Calculated properties

* ErWO₄Cl in C2/m: r²SCAN (remark: elastically unstable) C46 8.3 GPa
* Sr3Zn2As4 in C2/m: r2SCAN+rVV10 C11 104 GPa, C12 27.5 GPa, C13 24.1 GPa, C22 97.3 GPa, C23 41.6 GPa, C33 95.6 GPa